DFT results

Calculations on chalcopyrite CdSiAs2 [I-42d] with r²SCAN yield a specific heat (300 K) of 0.314 J/(g K).